## cesium lithium barium bromide (Cs<sub>2</sub>LiBaBr<sub>5</sub>) (space group Cmc2<sub>1</sub>)
r2SCAN+rVV10 results
E above hull: 47 meV per atom
cohesive energy of the solid: 3.53 eV per atom
crystal density: 3.91 g/cc

## sodium thallium silver chloride (Na<sub>3</sub>Tl<sub>3</sub>AgCl<sub>8</sub>) (space group C2/m)
r2SCAN+rVV10 results
E above hull: 82 meV per atom
cohesive energy of the solid: 3.02 eV per atom
crystal density: 4.35 g/cc
DFT+SOC formation energy: -1.378 eV per atom

## C<sub>13</sub>H<sub>14</sub>FeO<sub>5</sub> (space group P-1)
r2SCAN+rVV10 results
E above hull: 218 meV per atom
cohesive energy of the solid: 4.93 eV per atom
crystal density: 1.64 g/cc

## cesium lead aluminum telluride (CsPbAlTe<sub>3</sub>) (space group Cmcm)
r2SCAN+rVV10 results
E above hull: 36 meV per atom
cohesive energy of the solid: 3.32 eV per atom
crystal density: 5.42 g/cc
DFT+SOC formation energy: -0.754 eV per atom

## ThPuBr6 (space group R-3)
r2SCAN+rVV10 results
E above hull: 73 meV per atom
cohesive energy of the solid: 4.22 eV per atom
crystal density: 5.59 g/cc
DFT+SOC formation energy: -1.813 eV per atom

## CaSiP2 (space group I-42d)
DFT-r2SCAN results
E above hull: 27 meV per atom
cohesive energy of the solid: 4.18 eV per atom
crystal density: 2.49 g/cc

## InAsO<sub>4</sub> (indium arsenate) (space group Cmcm)
DFT-r2SCAN results
E above hull: 0.0 meV per atom
cohesive energy of the solid: 4.37 eV per atom
crystal density: 5.36 g/cc

## HgCoPuO6 (space group P-31c)
r2SCAN+U results
E above hull: 102 meV per atom
crystal density: 8.75 g/cc
DFT+SOC formation energy: -1.637 eV per atom